First-principles data

Formula  Space group  Theory  Width of hyperbolic range [eV]  Mean interband ε2 from 800 to 2500 nm
tetragonal TaVRh  P4mm  DFT-r2SCAN  0.00  48
orthorhombic Y2Co2Ga  Immm  DFT-r2SCAN  0.00  27
rhombohedral Sc2Zr3  R-3m  DFT-r2SCAN  0.00  44
rhombohedral Y2BiS  R-3m  r2SCAN+rVV10  0.00  11
Mg2Cu3Ga2  C2/m  DFT-r2SCAN  0.00  40
CaYPd4In2  P-6m2  DFT-r2SCAN  0.00  26
hexagonal BaNiAl9  P63/mmc  DFT-r2SCAN  0.00  61
orthorhombic La2PtAl  Amm2  DFT-r2SCAN  0.00  39
monoclinic VAl13  C2/m  DFT-r2SCAN  0.00  104
trigonal ZrAu3Zn2  P-3m1  DFT-r2SCAN  0.00  49
tetragonal In2AlSe4  I-42m  r2SCAN+rVV10  0.10  1.1
BaHg2  P6/mmm  DFT-r2SCAN  0.00  29
orthorhombic Ca2LaZn3  Cmmm  DFT-r2SCAN  0.00  35
tetragonal CaCu9Zn2  I41/amd  DFT-r2SCAN  0.00  52
Rb2AgHg  P21/m  DFT-r2SCAN  0.22  6.5
orthorhombic Pt5In  Cmmm  DFT-r2SCAN  0.00  56
orthorhombic CaAu  Cmcm  DFT-r2SCAN  0.00  25
hexagonal HoRhIn  P-62m  DFT-r2SCAN  0.00  47
hexagonal Sr2Ga3Al  P-6m2  DFT-r2SCAN  0.00  17
tetragonal SrYRh2  P4/mmm  DFT-r2SCAN  0.00  24
tetragonal Ba4AgZn  P4/mmm  r2SCAN+rVV10  0.00  24
RuCuGa2  P4/mmm  DFT-r2SCAN  0.00  19
Zr2TaSe6  C2/m  r2SCAN+rVV10  0.36  3.5
tetragonal Y3HfRh4  P4/mmm  DFT-r2SCAN  0.00  30
monoclinic Cs2Au2Cd3  C2/m  DFT-r2SCAN  0.65  29
YMgIr  Pnma  DFT-r2SCAN  0.00  32
tetragonal CaPd2In7  I4/mmm  DFT-r2SCAN  0.00  46
Sr2Pt3Ga4Sn  P-4m2  DFT-r2SCAN  0.00  33
LaAu2ZnSi  I-4m2  DFT-r2SCAN  0.00  29
orthorhombic Y2CuSn3  Fmmm  DFT-r2SCAN  0.00  24
tetragonal Y3Ni2Au  P4/mmm  DFT-r2SCAN  0.00  16
rhombohedral HfZrAuC  R3m  DFT-r2SCAN  0.00  36